{"compound": "SrAg2GaSn", "space_group": "Imm2", "method": "rev-vdW-DF2", "unit-cell volume [Å³]": 234.1, "number of atoms in the cell": 10}
{"compound": "Li2TaOsO6", "space_group": "R3", "method": "PET-OMat-S (machine-learned potential)", "unit cell volume (hexagonal axes, Z = 3) [Å³]": 317.9}